Compound & Space group & Theory & Result \\
\hline
Hf$_3$TaC$_4$ & No. 166 & r2SCAN & volume of the unit cell (hexagonal axes, Z = 3) 290.4 Å³ \\
Hf$_3$STe$_3$Se$_2$ & No. 1 & HSE06+D3(BJ) & cell volume (9 atoms) 234.0 Å³ \\